[r2SCAN] Li2TiF6 in P42/mnm: depth of the self-trapped electron's level = 2.96 eV, electron self-trapping energy = 1.46 eV, self-trapping energy of an electron on a metal or metalloid = 1.46 eV